Simulation summary

compound, space group, functional, distance to the next valence band [eV]
ZnInGaSe2S2, P1, r2SCAN, 0.03
CdSeCl, P2/m, r2SCAN+rVV10, 0.15
RbNa2Au3P2, R-3m, r2SCAN, 0.00
CsLi2Cd2F7, Imm2, r2SCAN, 0.00